DFT results

compound & symmetry & method & result & observed \\
\hline
In5Ga2Sn & P-1 & r²SCAN & cohesive energy of the solid 2.55 eV atom⁻¹; density of states at the Fermi energy 0.41 per eV per atom; unrenormalised electronic heat capacity coefficient 7.76 mJ/(mol K²); ρ_calc 6.93 g/cm³; formation energy with SOC 0.061 eV atom⁻¹ & - \\
orthorhombic In7Sn5 & Pmm2, orthorhombic & r²SCAN & cohesive energy of the solid 2.66 eV atom⁻¹; density of states at the Fermi energy 0.47 per eV per atom; unrenormalised electronic heat capacity coefficient 13.3 mJ/(mol K²); ρ_calc 7.19 g/cm³; formation energy with SOC 0.100 eV atom⁻¹ & - \\
tetragonal AuMn2Ti3 & P4/mmm, tetragonal & r²SCAN & cohesive energy of the solid 4.23 eV atom⁻¹; density of states at the Fermi energy 0.77 per eV per atom; unrenormalised electronic heat capacity coefficient 10.92 mJ/(mol K²); ρ_calc 8.10 g/cm³; formation energy with SOC -0.257 eV atom⁻¹ & - \\
cubic O6PbRa2Sb & Fm-3m, cubic & r²SCAN & cohesive energy of the solid 4.64 eV atom⁻¹; density of states at the Fermi energy 0.11 per eV per atom; unrenormalised electronic heat capacity coefficient 2.5 mJ/(mol K²); ρ_calc 9.10 g/cm³; formation energy with SOC -2.074 eV atom⁻¹ & - \\
rhombohedral CeLi3Se8U3 & R-3m, rhombohedral & r2SCAN+rVV10 & cohesive energy of the solid 4.86 eV atom⁻¹; density of states at the Fermi energy 0.38 per eV per atom; unrenormalised electronic heat capacity coefficient 13.5 mJ/(mol K²); ρ_calc 6.49 g/cm³; formation energy with SOC -1.592 eV atom⁻¹ & - \\
tetragonal Rh2SrZn2 & I4/mmm, tetragonal & r²SCAN & cohesive energy of the solid 3.49 eV atom⁻¹; density of states at the Fermi energy 0.54 per eV per atom; unrenormalised electronic heat capacity coefficient 6.30 mJ/(mol K²); ρ_calc 7.46 g/cm³ & - \\
In7Ga3 & P-1 & r²SCAN & cohesive energy of the solid 2.49 eV atom⁻¹; density of states at the Fermi energy 0.36 per eV per atom; unrenormalised electronic heat capacity coefficient 8.6 mJ/(mol K²); ρ_calc 6.83 g/cm³ & - \\
In13Bi3 & Amm2 & r²SCAN & cohesive energy of the solid 2.34 eV atom⁻¹; density of states at the Fermi energy 0.39 per eV per atom; unrenormalised electronic heat capacity coefficient 14.9 mJ/(mol K²); ρ_calc 7.89 g/cm³; formation energy with SOC 0.031 eV atom⁻¹ & - \\
orthorhombic La5O7Se6V3 & Pmmn, orthorhombic & r²SCAN & cohesive energy of the solid 5.97 eV atom⁻¹; density of states at the Fermi energy 0.34 per eV per atom; unrenormalised electronic heat capacity coefficient 17.0 mJ/(mol K²); ρ_calc 6.34 g/cm³ & - \\
orthorhombic In (indium) & Fddd, orthorhombic & r²SCAN & cohesive energy of the solid 2.40 eV atom⁻¹; density of states at the Fermi energy 0.41 per eV per atom; unrenormalised electronic heat capacity coefficient 0.96 mJ/(mol K²); ρ_calc 7.23 g/cm³ & In (I4/mmm): cohesive energy 58 kcal/mol, or 2.52 eV per atom (298 K), Sommerfeld coefficient 1.672 mJ/(mol K²); In (face-centred tetragonal, I4/mmm): density 7.29 g/cm³ (293 K, X-ray diffraction) \\
tetragonal CeFe2P2 & I4/mmm, tetragonal & r²SCAN & cohesive energy of the solid 4.89 eV atom⁻¹; density of states at the Fermi energy 0.53 per eV per atom; unrenormalised electronic heat capacity coefficient 6.30 mJ/(mol K²) & - \\
orthorhombic Ba2Se5SnTe & Cmc21, orthorhombic & r2SCAN+rVV10 & cohesive energy of the solid 3.87 eV atom⁻¹; density of states at the Fermi energy 0.12 per eV per atom; unrenormalised electronic heat capacity coefficient 2.61 mJ/(mol K²); ρ_calc 5.43 g/cm³; formation energy with SOC -1.209 eV atom⁻¹ & - \\
orthorhombic Mn6MoTi5 & Immm, orthorhombic & r²SCAN & cohesive energy of the solid 4.13 eV atom⁻¹; density of states at the Fermi energy 0.73 per eV per atom; unrenormalised electronic heat capacity coefficient 20.6 mJ/(mol K²); ρ_calc 6.89 g/cm³ & - \\
tetragonal CaInMg & P4/nmm, tetragonal & r²SCAN & cohesive energy of the solid 2.48 eV atom⁻¹; density of states at the Fermi energy 0.51 per eV per atom; unrenormalised electronic heat capacity coefficient 3.63 mJ/(mol K²); ρ_calc 3.55 g/cm³ & - \\
tetragonal Cr5Ge2Mo & P-4m2, tetragonal & r²SCAN & cohesive energy of the solid 3.78 eV atom⁻¹; density of states at the Fermi energy 0.70 per eV per atom; unrenormalised electronic heat capacity coefficient 13.20 mJ/(mol K²); ρ_calc 8.31 g/cm³ & - \\
Y8Zr & I4/mmm & r²SCAN & cohesive energy of the solid 4.19 eV atom⁻¹; density of states at the Fermi energy 1.01 per eV per atom; unrenormalised electronic heat capacity coefficient 21.51 mJ/(mol K²); ρ_calc 4.62 g/cm³ & - \\
Ti3Mn2In & P4/mmm & r²SCAN & cohesive energy of the solid 3.99 eV atom⁻¹; density of states at the Fermi energy 0.40 per eV per atom; unrenormalised electronic heat capacity coefficient 5.58 mJ/(mol K²); ρ_calc 6.79 g/cm³ & - \\
Y5Co2Zn & I4/mcm & r²SCAN & cohesive energy of the solid 4.05 eV atom⁻¹; density of states at the Fermi energy 0.77 per eV per atom; unrenormalised electronic heat capacity coefficient 14.48 mJ/(mol K²); ρ_calc 5.42 g/cm³ & - \\
CsCl-type InYb & - & r²SCAN & cohesive energy of the solid 2.83 eV atom⁻¹; density of states at the Fermi energy 0.77 per eV per atom; unrenormalised electronic heat capacity coefficient 3.62 mJ/(mol K²); ρ_calc 8.91 g/cm³; formation energy with SOC -0.625 eV atom⁻¹ & - \\
Ti2Mn3Fe & P63/mmc & r²SCAN & cohesive energy of the solid 4.05 eV atom⁻¹; density of states at the Fermi energy 0.70 per eV per atom; unrenormalised electronic heat capacity coefficient 9.90 mJ/(mol K²); ρ_calc 6.65 g/cm³ & - \\
hexagonal In4MgSn & P-6m2, hexagonal & r²SCAN & cohesive energy of the solid 2.40 eV atom⁻¹; density of states at the Fermi energy 0.44 per eV per atom; unrenormalised electronic heat capacity coefficient 6.30 mJ/(mol K²); ρ_calc 6.53 g/cm³; formation energy with SOC 0.030 eV atom⁻¹ & - \\
PdIn6 & P4/mmm & r²SCAN & cohesive energy of the solid 2.80 eV atom⁻¹; density of states at the Fermi energy 0.44 per eV per atom; unrenormalised electronic heat capacity coefficient 7.28 mJ/(mol K²); ρ_calc 7.69 g/cm³ & - \\
La15Y4Mg & P4/mmm & r²SCAN & cohesive energy of the solid 3.88 eV atom⁻¹; density of states at the Fermi energy 0.82 per eV per atom; unrenormalised electronic heat capacity coefficient 38.6 mJ/(mol K²); ρ_calc 5.51 g/cm³ & - \\
rhombohedral Ba2GeRh3 & R-3m, rhombohedral & r²SCAN & cohesive energy of the solid 4.46 eV atom⁻¹; density of states at the Fermi energy 0.45 per eV per atom; unrenormalised electronic heat capacity coefficient 6.36 mJ/(mol K²); ρ_calc 8.89 g/cm³ & - \\